Calculated properties

Compound, Space group, Method, Remark, Result
CoRu₃Pd₄Si₄, I-42m, HSE06 hybrid DFT, doubtful, conventional cell volume 339.0 Å³; number of atoms in the cell 24
Bi₂Sb₂SeTe₅, C2/m, r2SCAN+D3(BJ), -, conventional cell volume 660.9 Å³; number of atoms in the cell 20; volume per atom 33.05 Å³
C₅H₃I₂N, Fmm2, rVV10, -, conventional cell volume (44 atoms) 693.7 Å³
KHSO₄, P4₁, r2SCAN meta-GGA, -, conventional cell volume 434.3 Å³; number of formula units Z 4
Bi₂SbAs₃, Cm, DFT (PBE), -, conventional cell volume 688.2 Å³; number of atoms in the cell 24; volume per atom 28.67 Å³
W₃MoS₂Se₆, P3m1, rVV10, -, conventional cell volume 247.6 Å³; number of formula units Z 1
Cu₄Sc₅Zr₁₀N₂₀, C2/m, r2SCAN meta-GGA, -, conventional cell volume 1019 Å³; number of atoms in the cell 78; volume per atom 13.06 Å³
Zn₃CdAt₈, P-3m1, rVV10, -, conventional cell volume 440.1 Å³; number of formula units Z 1
HfCo2, Fd-3m, PET-OMat-S (machine-learned potential), -, conventional cell volume 323.0 Å³; number of atoms in the cell 24
AgScIr₂O₆, P-1, r2SCAN meta-GGA, -, conventional cell volume 940.8 Å³; number of atoms in the cell 80; volume per atom 11.76 Å³
YSc₂WHf₃N₈, C2/m, DFT (PBEsol), -, conventional cell volume (Z = 2) 362.4 Å³
PbF₃, Fm-3m, DFT (PBEsol), -, conventional cell volume (32 atoms) 723.3 Å³; volume per atom 22.60 Å³
Bi₂GeS₅, C2/m, r2SCAN+rVV10, -, conventional cell volume 780.8 Å³; number of atoms in the cell 32; volume per atom 24.40 Å³
NaTlSSe, I212121, PET-OMAD-S (machine-learned potential), -, conventional cell volume 472.2 Å³; number of formula units Z 4; volume per atom 29.51 Å³
Mg₃BN₃, P4/mmm, r2SCAN meta-GGA, -, conventional cell volume (Z = 1) 74.63 Å³; volume per atom 10.66 Å³
PdNiCuGa, I-4m2, MACE-MPA-0 (machine-learned potential), -, conventional cell volume 104.3 Å³; number of formula units Z 2
Ta₄Re₂MoIr, Pmmm, DFT-LDA, -, conventional cell volume (8 atoms) 125.3 Å³
Li2Sr6SbAsO12, R-3, DFT (PBEsol), -, conventional cell volume (hexagonal axes) 888.3 Å³; number of formula units Z 3
Eu4AsSe3, I4/mmm, r2SCAN+rVV10, -, conventional cell volume (Z = 2) 445.6 Å³
V₆FePd, Pm-3, SevenNet-l3i5 (machine-learned potential), -, conventional cell volume 105.9 Å³; number of atoms in the cell 8
Au(AsF₆)F₂, P-1, r2SCAN+D4, -, conventional cell volume 280.8 Å³; number of atoms in the cell 20
KCrVF₆, Pmmm, r2SCAN+U, -, conventional cell volume 127.2 Å³; number of atoms in the cell 9
Pu₃BrCl₇, P3m1, r2SCAN+rVV10, -, conventional cell volume 363.5 Å³; number of formula units Z 1
β-CsCl, -, r2SCAN meta-GGA, -, conventional cell volume (Z = 4) 343.7 Å³
KLiMgS₂, I-4m2, PET-OMAD-S (machine-learned potential), -, conventional cell volume 217.5 Å³; number of formula units Z 2
BaScB₂O₆, R-3, r2SCAN meta-GGA, -, conventional cell volume (hexagonal axes) 393.5 Å³; number of atoms in the cell 30
PbSnSeTe, C2/m, vdW-DF2, -, conventional cell volume (Z = 4) 560.0 Å³
Cs2TlGaSe6, Cm, DFT (PBEsol), -, conventional cell volume (20 atoms) 644.7 Å³
Ag₂ZnGeS₄, Pc, DFT (PBEsol), -, conventional cell volume 334.2 Å³; number of atoms in the cell 16; volume per atom 20.88 Å³
Sc₆In₄GaSn, I4/mmm, r2SCAN+D3(BJ)-ATM+SOC, -, conventional cell volume 513.3 Å³; number of formula units Z 2
CoSb3, Im-3, HSE06 hybrid DFT, -, conventional cell volume 730.2 Å³; number of formula units Z 8; volume per atom 22.82 Å³
MgCoO₂, P3m1, PET-OMat-S (machine-learned potential), not the ground state, conventional cell volume 49.01 Å³; number of formula units Z 1; volume per atom 12.25 Å³